Simulation summary

Compound; Space group; Method; Result
Ba2CoO6Sb; #139; r2SCAN+U; "effective hole mass parallel to the ab plane 1.5 m0; hole effective mass along the c axis 25 m0"
C18H18N4O10S2; #2; r2SCAN+rVV10; "effective mass of holes in the [110] direction 2.5 m0; hole mass 22° off the a-axis 20 m0"
Ba2F6Ni; #164; r2SCAN+U; effective hole mass parallel to the ab plane 15 m0
AuGaLa2Se5; #36; r2SCAN+rVV10; "hole mass along the a-axis 0.65 m0; b-axis hole effective mass 1.1 m0; hole effective mass along the c axis 1.5 m0"